| Formula | Space group | System | Functional | Remark | Result |
|---|---|---|---|---|---|
| Sr2ZnSnS5 | Cmc21, no. 36 | - | r²SCAN | - | Raman shift of the strongest line 281 cm^-1; strongest Raman peak area as % of total spectral area 23; differential Raman cross section per unit volume of the strongest line 1500 ×10⁻⁹ per cm per sr; Raman scattering efficiency dS/dΩ summed over all modes 6600 ×10⁻⁹ per cm per sr; average electronic contribution to the dielectric constant 5.88 |
| AgNiSbS3 | P212121, no. 19 | 121Sb Mössbauer spectrum | r²SCAN | - | Sb isomer shift relative to InSb -4.46 mm/s; Mössbauer quadrupole coupling of antimony 11.70 mm/s; electric field gradient Vzz at Sb -26.7 ×10²¹ V/m²; electric field gradient asymmetry η at the antimony nucleus 0.45 |
| SrNb8O14 | Pbam, no. 55 | hole carriers | HSE06 + spin-orbit coupling | - | 600 K Seebeck coefficient when doped to 1e+18 carriers per cubic centimeter 744 μV K⁻¹; 600 K Seebeck coefficient when doped to 1e+19 carriers per cubic centimeter 592 μV K⁻¹; 600 K Seebeck coefficient when doped to 1e+20 carriers per cubic centimeter 394 μV K⁻¹; 600 K Seebeck coefficient when doped to 1e+21 carriers per cubic centimeter 193 μV K⁻¹ |
| rhombohedral tungsten(IV) sulfide | - | interstitial hydrogen (H_{i}) | r2SCAN+rVV10 with HSE06 band edges | - | 300 K emission peak width (FWHM) for capture of a VBM hole by the 0 charge state 0.19 eV |
| Y3Ni3Ir | Cmcm, no. 63 | - | r²SCAN | - | density of states at the Fermi level 0.63 per eV per atom |
| film of Ru5Si3(010) on NbBO4(100) | - | - | r2SCAN+rVV10 | this method failed a lab check: work of separation | work of separation 1.92 J/m² |
| Y0.25In0.75N | P63mc, no. 186 | disordered solid solution | HSE | - | calculated fundamental gap including spin–orbit effects 1.50 eV |
| CuNb7S16 | P2/c, no. 13 | - | r2SCAN+rVV10 | - | largest local moment 0.27 Bohr magnetons; μ_0M_s 0.00 T; magnitude of the spin polarization at the Fermi level 0.00 %; ferromagnetic stabilization energy relative to the lowest competing magnetic order -13 meV per magnetic atom |